| crystal | symmetry | case | theory | remark | result |
|---|---|---|---|---|---|
| 6H-Ta2Ba4O9 | P63/m | substitutional lanthanum on the barium site, site 2b at 0 0 0 | r2SCAN with HSE06 band edges | further charges may be stable | transition level ε(1+/0) measured from the VBM 4.79 eV; transition level ε(1+/0) measured down from the CBM 0.80 eV |
| rhombohedral B4C | R-3m | C vacancy, site 3a at 0 0 0 | DD-RSH-CAM | - | transition level ε(0/1-) measured from the VBM 1.66 eV; transition level ε(0/1-) measured down from the CBM 1.01 eV; transition level ε(1-/2-) measured from the VBM 2.53 eV; transition level ε(1-/2-) measured down from the CBM 0.13 eV |
| anatase (titanium dioxide) | - | titanium monovacancy | HSE06 | the host may rearrange around v_Ti(0) | transition level ε(0/4-) measured from the VBM 1.85 eV; transition level ε(0/4-) measured down from the CBM 1.80 eV |
| BaSi4O9 | P321 | barium self-interstitial | r2SCAN with HSE06 band edges | further charges may be stable | transition level ε(1+/0) measured from the VBM 6.14 eV; transition level ε(1+/0) measured down from the CBM 0.31 eV |
| PtCdGeO5 | C2/c | cadmium-on-platinum antisite defect | HSE06 | further charges may be stable | transition level ε(1-/2-) measured from the VBM 0.72 eV; transition level ε(1-/2-) measured down from the CBM 1.65 eV |
| RhF3 | R-3c | O on F's site | HSE06 | - | transition level ε(0/1-) measured from the VBM 2.63 eV; transition level ε(0/1-) measured down from the CBM 0.52 eV |
| Cd4MgS5 | R3m | magnesium monovacancy | HSE06 | further charges may be stable | transition level ε(2+/0) measured from the VBM 0.78 eV; transition level ε(2+/0) measured down from the CBM 1.61 eV; transition level ε(0/2-) measured from the VBM 1.08 eV; transition level ε(0/2-) measured down from the CBM 1.30 eV |
| RhNbGe | F-43m | niobium monovacancy | HSE06 | - | transition level ε(1+/1-) measured from the VBM 0.92 eV; transition level ε(1+/1-) measured down from the CBM 0.42 eV; transition level ε(1-/2-) measured from the VBM 0.95 eV; transition level ε(1-/2-) measured down from the CBM 0.39 eV; transition level ε(2-/3-) measured from the VBM 1.13 eV; transition level ε(2-/3-) measured down from the CBM 0.22 eV |